Computed values

HSE06 run on wolframite-type scandium niobate, O 1s core-level photoemission finished: VBM-referenced binding energy (BE) = 526.19 eV
r2SCAN run on orthorhombic ordered In₀.₅Al₀.₅N (Pmc2₁, #26), In 3d core-level photoemission, reference: indium, in space group 139 finished: VBM-referenced binding energy (BE) = 442.98 eV, core-electron binding energy shift (ΔCEBE) = -0.92 eV, initial-state contribution to the core-level shift = -2.17 eV, final-state contribution to the core-level shift = 1.25 eV
HSE06 run on orthorhombic Cu₂SiS₃ (Cmc2₁, #36), Cu 2p3/2 core-level photoemission finished: VBM-referenced binding energy (BE) = 929.66 eV
r2SCAN+U run on tetragonal Ba₅Y₈Mn₄O₂₁ (I4/m, #87), Y 3d5/2 core-level photoemission finished: VBM-referenced binding energy (BE) = 156.79 eV
HSE06 run on Ba4HfTi3O12 (I4mm), Hf 4f7/2 core level finished: VBM-referenced binding energy (BE) = 13.46 eV
HSE06 run on orthorhombic Y₃GaO₆ (Cmc2₁, #36), Y 3d5/2 core-level photoemission finished: VBM-referenced binding energy (BE) = 153.16 eV
r2SCAN run on 1T-zirconium disulfide, S 2p core-level photoemission, reference: 2H-TaS2, in space group 194 finished: VBM-referenced binding energy (BE) = 160.44 eV, core-electron binding energy shift (ΔCEBE) = -0.37 eV, initial-state contribution to the core-level shift = -0.83 eV, final-state contribution to the core-level shift = 0.47 eV
r2SCAN run on cubic ordered Cd₀.₈₇₅Zn₀.₁₂₅Te (F-43m, #216), Zn 2p core-level photoemission, reference: zinc, in space group 194 finished: VBM-referenced binding energy (BE) = 1021.57 eV, core-electron binding energy shift (ΔCEBE) = -0.23 eV, initial-state contribution to the core-level shift = -1.19 eV, final-state contribution to the core-level shift = 0.96 eV
HSE06 run on tetragonal ordered Mg₀.₅Zn₀.₅Se (P-4m2, #115), Se 3d5/2 core-level photoemission finished: VBM-referenced binding energy (BE) = 52.11 eV
HSE06 run on rhombohedral ZnAlAsS (R3m, #160), S 2p3/2 core-level photoemission finished: VBM-referenced binding energy (BE) = 161.27 eV
r2SCAN run on WO3 (P21/c), W 4f core level, reference: tungsten, in space group 229 finished: VBM-referenced binding energy (BE) = 33.05 eV, core-electron binding energy shift (ΔCEBE) = 1.65 eV, initial-state contribution to the core-level shift = 0.21 eV, final-state contribution to the core-level shift = 1.44 eV
HSE06 run on tetragonal MgIn₂GeN₄ (I-42m, #121), Ge 3d5/2 core-level photoemission finished: VBM-referenced binding energy (BE) = 28.29 eV
r2SCAN run on cubic ordered Cd₀.₂₅Zn₀.₇₅Te (P-43m, #215), Te 3d core-level photoemission, reference: NiTe2, in space group 164 finished: VBM-referenced binding energy (BE) = 572.25 eV, core-electron binding energy shift (ΔCEBE) = -0.37 eV, initial-state contribution to the core-level shift = -1.34 eV, final-state contribution to the core-level shift = 0.98 eV
r2SCAN run on PtS (P42/mmc), S 2p core level, reference: 2H-TaS2, in space group 194 finished: VBM-referenced binding energy (BE) = 162.44 eV, core-electron binding energy shift (ΔCEBE) = 1.63 eV, initial-state contribution to the core-level shift = 1.47 eV, final-state contribution to the core-level shift = 0.16 eV
HSE06 run on orthorhombic barium indate (Ima2, #46), O 1s core-level photoemission finished: VBM-referenced binding energy (BE) = 526.84 eV
r2SCAN run on wurtzite-derived Mg₂SbN₃, Mg 2p core-level photoemission, reference: magnesium, in space group 194 finished: VBM-referenced binding energy (BE) = 47.82 eV, core-electron binding energy shift (ΔCEBE) = -1.68 eV, initial-state contribution to the core-level shift = -3.34 eV, final-state contribution to the core-level shift = 1.66 eV
r2SCAN run on tetragonal Cu₂AlBS₄ (I-4, #82), Al 2p core-level photoemission, reference: aluminium, in space group 225 finished: VBM-referenced binding energy (BE) = 73.93 eV, core-electron binding energy shift (ΔCEBE) = 1.23 eV, initial-state contribution to the core-level shift = 0.24 eV, final-state contribution to the core-level shift = 0.98 eV
HSE06 run on ZnSnSb2 (I-42d), Zn 2p3/2 core level finished: VBM-referenced binding energy (BE) = 1018.92 eV
HSE06 run on Sb8Se9S3 (P-1), Sb 3d5/2 core level finished: VBM-referenced binding energy (BE) = 525.78 eV
HSE06 run on hexagonal GST, Te 3d5/2 core-level photoemission finished: VBM-referenced binding energy (BE) = 569.52 eV
HSE06 run on Ag3Sn2Si3P6 (I-43m), Sn 3d5/2 core level finished: VBM-referenced binding energy (BE) = 483.16 eV
HSE06 run on SrTiO3 (Imma), Ti 2p3/2 core level finished: VBM-referenced binding energy (BE) = 455.48 eV
HSE06 run on tetragonal BaSeS₂ (P-42₁m, #113), S 2p3/2 core-level photoemission finished: VBM-referenced binding energy (BE) = 160.53 eV
r2SCAN run on tetragonal ordered ZnSn₀.₅Si₀.₅As₂ (I-4, #82), Sn 3d core-level photoemission, reference: white tin, in space group 141 finished: VBM-referenced binding energy (BE) = 485.51 eV, core-electron binding energy shift (ΔCEBE) = 0.61 eV, initial-state contribution to the core-level shift = 0.05 eV, final-state contribution to the core-level shift = 0.56 eV